Simulation summary

PbZn4SSe4 in R3m; vdW-DF3-opt1; mean electron mass 0.83 electron masses
lonsdaleite silicon, +2.25% [0001]/[1-100] shear strain; r²SCAN (remark: doubtful); mean electron mass 0.27 electron masses [experiment: unstrained Si (phase not stated): electron mass = 0.19 m_e (lowest value of the anisotropic mass)]
RbAg2PSeS3 in Cm; r²SCAN; mean electron mass 0.25 electron masses
Na2Ba4Tc2O11 in Amm2; r²SCAN; mean electron mass 3.30 electron masses
RbZn4P3 in R-3m; r²SCAN; mean electron mass 0.30 electron masses
ScTlGeCl6 in P312; vdW-DF3-opt2 (remark: doubtful); mean electron mass 3.36 electron masses
K5NaO2Po in P4/mmm; optB88-vdW; mean electron mass 0.33 electron masses
Rb2PdS2 in Immm; r2SCAN+rVV10; mean electron mass 0.95 electron masses
K2Mn3Cl8 in R-3m; r2SCAN+U+rVV10; mean electron mass 2.80 electron masses
La2MgMnSe5 in Cmc21; r²SCAN; mean electron mass 0.69 electron masses
Y6FeSi2S14 in P3; r²SCAN; mean electron mass 34.00 electron masses
TiSnS4 in P-4m2; GGA-PBEsol (remark: doubtful: the gap is so narrow that the bands may be inverted); mean electron mass 0.40 electron masses
Sr4N2AtBr in R-3m; r2SCAN+rVV10; mean electron mass 0.39 electron masses
In2Ga2Te5Se in Cm; r2SCAN+D3(BJ); mean electron mass 0.14 electron masses
SmMoO4Br in P-1; r²SCAN; mean electron mass 1.40 electron masses
C8H7BrO2Ru in P-1; r2SCAN+rVV10; mean electron mass 3.30 electron masses